Computed values

AmSe2Cl2 (C2/m) by r2SCAN+rVV10 => layer net moment 6 μB per formula unit, layer thickness between outermost nuclei 3.79 Å, layer spacing in the crystal 6.21 Å, shortest contact between layers 3.46 Å
CrNpSe4 (P2/m) by r2SCAN+rVV10 => layer net moment 5 μB per formula unit, layer thickness between outermost nuclei 3.18 Å, layer spacing in the crystal 6.13 Å, shortest contact between layers 3.68 Å